{"compound": "Li5AgSb2", "space_group": "P-4m2", "system": "gap: HSE06, wavelength: 365, period: 100, width: 30, height: 150", "method": "r²SCAN with the gap of HSE06, with independent particles", "365 nm refractive index (RI) of the film": 4.65, "imaginary part of the film's refractive index at 365 nm": 2.20}
{"compound": "Zr4CAs2N", "space_group": "P-3m1", "method": "r2SCAN", "As 4p orbital occupancy per atom": 3.8, "centroid of the occupied As 4p PDOS (E_F = 0) [eV]": -2.97, "N 2p orbital occupancy per atom": 4.1, "centroid of the occupied N 2p PDOS (E_F = 0) [eV]": -4.85}
{"compound": "KTP-type KGa(PO4)F", "method": "r²SCAN shifted to the HSE06 gap", "n (E ∥ a, λ = 589 nm)": 1.58, "refractive index for 589 nm light polarised parallel to the b-axis": 1.58, "index of refraction along c at a wavelength of 589 nm": 1.57}
{"compound": "ZnCd5Se2Te4", "space_group": "P3m1", "method": "PET-OMat-S+D3(BJ) (machine-learned potential)", "incompressibility [GPa]": 44}
{"compound": "Nb2Rh3In2", "space_group": "R-3m", "method": "r2SCAN", "spectral reflectance R(λ) at 450 nm [%]": 50, "spectral reflectance R(λ) at 550 nm [%]": 48, "spectral reflectance R(λ) at 633 nm [%]": 50, "spectral reflectance R(λ) at 650 nm [%]": 51}
{"compound": "Pt2FeAl", "space_group": "P4/mmm", "method": "r2SCAN", "remark": "metallic, and in good metals electrons carry most of the heat", "K/G": 2.26, "longitudinal acoustic velocity [km/s]": 4.89, "shear-wave speed c_s [km/s]": 2.58, "average sound velocity [km/s]": 2.88, "Debye characteristic temperature [K]": 355, "minimum lattice thermal conductivity κ_min [W/mK]": 0.96}
{"compound": "Si2(CN2)N2", "space_group": "Cmc21", "method": "r2SCAN", "formation energy from the elements [eV atom⁻¹]": -0.77}
{"compound": "(001) In2VO5 surface", "space_group": "Cmcm", "system": "slab thickness = 10.3 Å", "method": "r2SCAN", "average nearest-neighbor distance [Å]": 1.924, "film thickness t from the outermost nuclear positions [Å]": 8.296, "smallest interatomic separation [Å]": 1.676}
{"compound": "Ni2VTeSe2", "space_group": "P21/m", "method": "r²SCAN+rVV10", "Fermi-level density of states g(E_F) in the presence of SOC [per eV per atom]": 0.47}
{"compound": "AgPO4", "space_group": "C2/c", "method": "r2SCAN", "single-crystal elastic constant C46 [GPa]": 4.6}
{"compound": "ordered Sr0.2Ca0.8Zn", "space_group": "P4/mmm", "method": "r2SCAN", "shear modulus μ [GPa]": 23.9, "modulus of elasticity [GPa]": 58.3, "Poisson ratio": 0.22, "density [g cm⁻³]": 3.77, "bulk modulus B [GPa]": 34.7, "A_U": 0.46}
{"compound": "BaSn(PO4)2", "space_group": "C2/m", "system": "holes", "method": "HSE06 with spin–orbit coupling", "Seebeck coefficient S at T = 600 K and doping concentration 1e+18 cm⁻³ [μV/K]": 750, "Seebeck coefficient S at T = 600 K and doping concentration 1e+19 cm⁻³ [μV/K]": 552, "Seebeck coefficient S at T = 600 K and doping concentration 1e+20 cm⁻³ [μV/K]": 354, "Seebeck coefficient S at T = 600 K and doping concentration 1e+21 cm⁻³ [μV/K]": 165}
{"compound": "amorphous tin indium oxide (Sn0.8In0.2O1.9)", "method": "r²SCAN+rVV10", "remark": "a learned potential made the glass; this method failed its lab check; its conductivities tend to be low", "Allen-Feldman thermal conductivity at 600 K [W/mK]": 0.903}
{"compound": "amorphous Ge–Sb–Te (13 at.% Ge, 32 at.% Sb and 55 at.% Te)", "method": "r²SCAN+rVV10", "remark": "a learned potential made the glass; this method failed its lab check; its conductivities tend to be low", "Allen-Feldman thermal conductivity at 100 K [W/mK]": 0.145, "Allen-Feldman thermal conductivity at 150 K [W/mK]": 0.151, "Allen-Feldman thermal conductivity at 200 K [W/mK]": 0.154, "Allen-Feldman thermal conductivity at 250 K [W/mK]": 0.155, "Allen-Feldman thermal conductivity at 400 K [W/mK]": 0.156, "Allen-Feldman thermal conductivity at 500 K [W/mK]": 0.156}
{"compound": "Sr3PtSn3", "space_group": "Imm2", "method": "r2SCAN", "volume per atom [Å³ per atom]": 32.2}
{"compound": "BaCa2Pt2", "space_group": "I4/mmm", "method": "r2SCAN", "mean atoms-in-molecules (AIM) charge on Ba [e]": 1.22, "mean atoms-in-molecules (AIM) charge on Ca [e]": 1.25, "mean atoms-in-molecules (AIM) charge on Pt [e]": -1.86}
{"compound": "Cs2AuBi", "space_group": "Cmcm", "system": "+1.5% equibiaxial strain in (001)", "method": "r2SCAN", "energy relative to the unstrained structure [meV per atom]": 1.422, "average of the two in-plane principal stresses (tension taken as positive) [GPa]": 0.358}
{"compound": "Zr2ZnN", "space_group": "Cmcm", "method": "MACE-MPA-0 (machine-learned potential)", "volume per atom [Å³ per atom]": 15.7}
{"compound": "PtC10N2H8Cl4", "space_group": "P-1", "method": "r²SCAN+rVV10", "distance between the nearest hydrogen and carbon atoms [Å]": 1.08, "distance between the nearest nitrogen and carbon atoms [Å]": 1.34, "nearest-neighbour C–C distance [Å]": 1.38, "distance between the nearest carbon and chlorine atoms [Å]": 1.72, "distance between the nearest nitrogen and platinum atoms [Å]": 2.01, "distance between the nearest platinum and chlorine atoms [Å]": 2.31}
{"compound": "Au2MoO4", "space_group": "C222", "method": "r²SCAN+rVV10", "shear modulus μ [GPa]": 16, "modulus of elasticity [GPa]": 43}
{"compound": "C16H17N3O2", "space_group": "P-1", "method": "r²SCAN+rVV10", "distance between the nearest hydrogen and nitrogen atoms [Å]": 1.01, "distance between the nearest carbon and hydrogen atoms [Å]": 1.08, "distance between the nearest carbon and oxygen atoms [Å]": 1.24, "distance between the nearest carbon and nitrogen atoms [Å]": 1.33, "nearest-neighbour C–C distance [Å]": 1.38}
{"compound": "Cs2Pa3PuO12", "space_group": "R-3m", "method": "r2SCAN", "K/G": 1.82, "longitudinal acoustic velocity [km/s]": 4.36, "shear-wave speed c_s [km/s]": 2.46, "average sound velocity [km/s]": 2.73, "Debye characteristic temperature [K]": 300, "minimum lattice thermal conductivity κ_min [W/mK]": 0.70}
{"compound": "Cr3Te2S2", "space_group": "C2/m", "method": "r2SCAN", "Fermi-level density of states g(E_F) in the presence of SOC [per eV per atom]": 0.31}
{"compound": "Co3Ni7", "space_group": "C2/m", "method": "r2SCAN", "density of states at the Fermi level [per eV per atom]": 0.89}
{"compound": "Ba4PdN", "space_group": "C2/m", "method": "r²SCAN+rVV10", "energy cost of exfoliation per unit area (ΔE_exf) [meV/Å^2]": 40.0, "E_exf [meV per atom]": 214, "single-layer electronic density of states at the Fermi energy [per eV per atom]": 0.80, "work function W of the 2D sheet [eV]": 2.74, "layer thickness d (between outermost atomic centres) [Å]": 3.20}
{"compound": "Mn2WGe", "space_group": "I4/mmm", "method": "r2SCAN", "avg. Im ε_inter for λ from 800 to 2500 nm": 44}
{"compound": "CuGa2S4", "space_group": "I-4", "method": "PBEsol", "volume per atom [Å³ per atom]": 19.5}
{"compound": "Rb2NiF6", "space_group": "Fm-3m", "method": "r²SCAN+U", "electric field gradient V_zz at Rb [×10²¹ V/m²]": 0.00, "electric field gradient V_zz at Ni [×10²¹ V/m²]": 0.00, "electric field gradient V_zz at F [×10²¹ V/m²]": 21.5, "asymmetry parameter η of the F EFG tensor": 0.00}
{"compound": "HfSn3S7Se", "space_group": "Cm", "system": "neutral vacant Sn site (Va_Sn) (next to 4 S and 2 Se), supercell size: 24 atoms, reference: pure elements", "method": "HSE06+D3(BJ)", "remark": "doubtful: it includes the strain energy of another functional's geometry", "formation energy [eV]": 3.93}
{"compound": "AgAlGe2O6", "space_group": "C2/c", "system": "Sr on Ag's site, in equilibrium with the phases into which the crystal would decompose", "method": "r²SCAN with HSE06 band edges", "defect formation energy of the +1 charge state for E_F at the valence band edge [eV]": -0.94, "defect formation energy of the -1 charge state for E_F at the valence band edge [eV]": 4.96}
{"compound": "rhombohedral Li3Fe2(PO4)3", "method": "r²SCAN+U and HSE06", "optical dielectric constant": 3.01, "ionic dielectric constant": 5.85, "refraction index": 1.74, "optical anisotropy Δn": 0.008, "reflectivity below the band gap": 0.072, "electronic polarisability [Å³ per formula unit]": 21.7}
{"compound": "Sr5O(PO4)3", "space_group": "P63/m", "system": "300 K", "method": "r2SCAN", "ω at 50% κ_ph accumulation [1/cm]": 43}